Computed values

tetragonal Ru5Sc4Y [P4/mmm, no. 123] was studied in GGA-PBEsol, where its enthalpy of formation equals -0.42 eV atom⁻¹.